Computed values

| compound | space group | case | method | remark | specific surface energy [J/m^2] |
|---|---|---|---|---|---|
| Ga9As8N | P1 | (10-2) surface | r2SCAN | - | 0.7 |
| Ba$_4$Ta$_2$O$_9$(11$\bar{2}$2) | P$\bar{6}$, #174 | - | r2SCAN | may be polar | 0.8 |
| AgCd$_2$AlO$_4$(101) | I$\bar{4}$2m, #121 | half a layer of Ag termination above O | r2SCAN | - | 1.0 |
| EuSc₄O₆(010) surface | No. 63 | - | r2SCAN | - | 1.2 |
| epsilon-Au$_3$In(001) | - | - | r2SCAN | - | 0.6 |
| Sr3MgSi2O8 | C2/c | (310) surface | r2SCAN | - | 1.1 |
| FeGeO$_3$(100) | C2/m, #12 | - | r2SCAN | - | 0.3 |
| Ni$_3$CoTe$_8$(011) | Pmma, #51 | without spin polarization | r2SCAN | - | 0.4 |